Simulation summary

Q: What does DFT-r2SCAN give for Mg<sub>3</sub>Ni<sub>20</sub>Si<sub>6</sub> (space group Fm-3m)?
A: The ρ is 6.84 g cm⁻³, the ΔE vs. competing phases is 101 meV per atom, the E<sub>coh</sub> per atom is 4.67 eV/atom and the total DOS at the Fermi energy is 0.63 per eV per atom.

Q: What does r2SCAN+U give for TiVO<sub>3</sub> (space group R3c)?
A: The ρ is 4.69 g cm⁻³ and the ΔE vs. competing phases is 16 meV per atom.

Task: estimate the DFT-r2SCAN result for HgAu2GeSeS3 (space group Cm).
Answer: ρ 7.17 g cm⁻³, ΔE vs. competing phases 107 meV per atom and E<sub>coh</sub> per atom 2.96 eV/atom

Q: What does r2SCAN+rVV10 give for SnBi (space group P4/nmm) (remark: elastically unstable)?
A: The ρ is 8.77 g cm⁻³.